Simulation summary

1. lithium beryllium chloride Li$_2$BeCl$_4$ (Pnma, #62): r²SCAN per-axis rms displacement of Li atoms from equilibrium at 298 K 0.180 Å, per-axis rms displacement of Be atoms from equilibrium at 298 K 0.121 Å, per-axis rms displacement of Cl atoms from equilibrium at 298 K 0.127 Å
2. strontium manganese iron oxide Sr$_8$MnFe$_7$O$_{24}$ (Pm-3m, #221): r2SCAN+U m(Mn) 2.86 Bohr magnetons
3. aluminum boride Al$_2$B$_5$ (C2/m, #12): r²SCAN magnetic moment 0.00 μB per atom
4. ordered AuBSe$_{1.5}$S$_{0.5}$ (C2, #5): r²SCAN electron effective mass m* 0.22 m_e
5. CaZnMn(AsO$_4$)$_2$(OH)·H$_2$O (P1, #1): r2SCAN+U electron effective mass m* 34.00 m_e
6. barium rhodium zinc nitride Ba$_2$RhZnN (P2$_1$/m, #11): r2SCAN+rVV10 ε″ (interband, 3 eV) 8.5, ε″ (interband, 5 eV) 3.9
7. CuSc5Se8 (F-43m): r²SCAN vibrational frequency with the highest IR intensity 195 cm⁻¹, band strength A of the most intense IR absorption 3780 km/mol, total IR intensity 6231 km/mol, highest polar LO phonon frequency 308 cm⁻¹
8. AgAlP$_2$S$_6$ (C2, #5), at T = 300 K: r2SCAN+rVV10 median group velocity v$_g$ of the heat carriers in the direction of maximum thermal conductivity 2.5 km s⁻¹, median relaxation time of heat-carrying phonons along the highest-κ direction 5.1 ps
9. TaW$_3$SSe$_7$ (Pm, #6): vdW-DF2 mean density of states in a window of roughly ±0.4 eV centred on E$_F$ 0.284 states/eV per atom
10. Hf$_{26.6}$La$_{4.8}$Si$_{2.7}$O$_{65.9}$ glass: r2SCAN+rVV10 (remark: a learned potential made the glass) harmonic c$_V$ at 500 K 0.339 J g⁻¹ K⁻¹, harmonic c$_V$ at 600 K 0.350 J g⁻¹ K⁻¹
11. bismuth nickel oxide BiNiO$_3$ (P2$_1$/m, #11): r2SCAN+U magnitude of the spin contribution to the nickel magnetic moment in the presence of SOC 1.65 Bohr magnetons
12. Mn$_2$AsPO$_7$ (Cm, #8): r2SCAN+U highest lattice vibrational frequency 1123 cm⁻¹, highest long-wavelength LO phonon frequency ω$_{LO}$ 1119 cm⁻¹
13. ZnGa$_2$SiAs$_4$ (I-42m, #121), conduction-band electrons: HSE06 with spin–orbit coupling max. power factor/τ (Seebeck magnitude ≥ 100 μV/K, T = 300 K) 5.0 ×10¹⁰ W/(m K² s), max. power factor/τ (Seebeck magnitude ≥ 100 μV/K, T = 600 K) 55 ×10¹⁰ W/(m K² s)
14. SrAuGa$_6$ intermetallic (P4/mmm, #123): r²SCAN unscreened plasma frequency 5.56 eV, Fermi velocity v$_F$ (rms) 8.70 ×10⁵ m/s, λ × ρ$_0$ 15.0 ×10⁻¹⁶ Ω m², lowest plasma frequency ω$_p$ 3.68 eV, ħω_p (max) 6.30 eV, product of resistivity and electron mean free path along the most favourable axis 11.9 ×10⁻¹⁶ Ω m²
15. bismuth magnesium oxide Bi$_2$MgO$_4$ (C2/m, #12), Pb on the Bi site ($\mathrm{Pb_{Bi}}$), in the growth limit that most favours this defect: r2SCAN with HSE06 band edges formation energy (charge 0, Fermi level at VBM) 1.07 eV, formation energy (charge -1, Fermi level at VBM) 2.15 eV
16. potassium ytterbium iodide K$_2$YbI$_4$ (I4/mmm, #139): r2SCAN+rVV10 energy above the ground-state hull 92 meV per atom, atomisation energy per atom 3.04 eV atom⁻¹, mass density 3.95 g/cc, formation energy with SOC -1.594 eV atom⁻¹
17. barium yttrium platinum oxide Ba$_4$YPt$_3$O$_{12}$ (C2/m, #12): r²SCAN unscreened plasma frequency 0.79 eV, Fermi velocity v$_F$ (rms) 1.01 ×10⁵ m/s, λ × ρ$_0$ 88.2 ×10⁻¹⁶ Ω m², lowest plasma frequency ω$_p$ 0.56 eV, ħω_p (max) 1.11 eV, product of resistivity and electron mean free path along the most favourable axis 49.1 ×10⁻¹⁶ Ω m²
18. wurtzite-stannite Ag2ZnGeS4: r²SCAN second-order elastic constant C$_{44}$ 15.3 GPa, second-order elastic constant C$_{55}$ 17.2 GPa, second-order elastic constant C$_{66}$ 15.4 GPa
19. Sc$_4$FePt$_3$ intermetallic (P4/mmm, #123): r²SCAN mass density 9.80 g/cc
20. rock-salt CrN: r²SCAN formation energy from the elements -0.87 eV atom⁻¹ [measured: formation enthalpy -117.2 kJ/mol (298 K)]
21. Zn$_2$In$_2$Ga$_3$ intermetallic (C2/m, #12): r²SCAN second-order elastic constant C$_{11}$ 63.7 GPa, second-order elastic constant C$_{12}$ 48.0 GPa, second-order elastic constant C$_{13}$ 56.1 GPa, second-order elastic constant C$_{22}$ 75.3 GPa, second-order elastic constant C$_{23}$ 38.4 GPa, second-order elastic constant C$_{33}$ 66.9 GPa
22. Hg$_2$InBi$_5$ intermetallic (Cm, #8): r2SCAN+rVV10 (remark: metallic, and in good metals electrons carry most of the heat) bulk/shear modulus ratio 5.00, longitudinal wave speed c$_L$ 2.12 km s⁻¹, transverse speed of sound 0.84 km s⁻¹, average elastic wave velocity v$_m$ 0.95 km s⁻¹, T$_D$ 91 K, minimal lattice thermal conductivity (k$_{min}$) 0.22 W/(m·K)
23. cesium gold plutonium selenide CsAuPuSe$_3$ (Cmcm, #63): HSE calculated minimum direct energy gap 0.90 eV
24. KTlRe2O8 (P1): r²SCAN formation energy from the elements -1.84 eV atom⁻¹